Computed values

MACE-MPA-0 (machine-learned potential) gives AlNbTi (space group P63/mmc) (+2.4% shear deformation between [11-20] and [1-100]) a min. optical phonon freq. at Γ (imag. as negative) of 88.94 1/cm.